{"formula": "Ag₂BaGeSe₃S", "sg": "P1", "xc": "r²SCAN+rVV10", "d_NN(Ge–S) [angstrom]": 2.22, "d_NN(Ge–Se) [angstrom]": 2.36, "d_NN(Ag–S) [angstrom]": 2.50, "d_NN(Ag–Se) [angstrom]": 2.57, "d_NN(Ba–Se) [angstrom]": 3.33}
{"formula": "MgCdSe₂", "sg": "P4/mmm", "case": "in the CdMgS₂ lattice", "xc": "GGA-PBEsol", "remark": "without LO-TO splitting", "highest phonon wavenumber at q = 0 (without LO–TO splitting) [cm^-1]": 260}
{"formula": "Sc₃SI₄Br₃", "sg": "P3m1", "xc": "r²SCAN+rVV10", "mean Bader atomic volume of scandium [Å³]": 10.8, "mean Bader atomic volume of sulfur [Å³]": 33.4, "mean Bader atomic volume of iodine [Å³]": 44.3, "mean Bader atomic volume of bromine [Å³]": 38.0}
{"formula": "CuInTe2", "sg": "I-42d", "case": "-1.5% biaxial strain in the (110) plane", "xc": "PET-OMAD-S (machine-learned potential)", "lowest q = 0 optical phonon frequency ν_opt (minus sign if imaginary) [cm^-1]": 43.81}
{"formula": "Sr₂O₂F₂", "sg": "C2/m", "case": "H at an interstitial site (Hᵢ)", "xc": "the study of a defect in HSE06 (with r²SCAN+rVV10's lattice and size correction)", "donor level below the CBM (HSE06) [eV]": 4.18, "HSE06 acceptor ionisation energy of the defect, measured from the top of the valence band [eV]": 1.55, "HSE06 energy separation between the deepest defect level and the nearest band edge [eV]": 1.55, "H⁺ interstitial formation energy at the valence band edge with respect to gas-phase H₂ (HSE06 hybrid functional) [eV]": -0.19}
{"formula": "IrHgCl₆", "sg": "C2", "case": "ultrathin sheet, thickness 1 layer", "xc": "r²SCAN+D3(BJ)", "cleavage energy [J/m^2]": 0.2}
{"formula": "Sn₂SeS", "sg": "R-3m", "xc": "r²SCAN+rVV10", "ε′(633 nm)": 19, "absorptive part ε_2 of the complex permittivity for 633 nm light": 34}
{"formula": "YRh₅–GaN(0001) interface", "xc": "r²SCAN with HSE06 band edges", "remark": "this method failed its lab check", "Schottky barrier height for electrons [eV]": 1.13, "Schottky barrier height for holes [eV]": 2.03}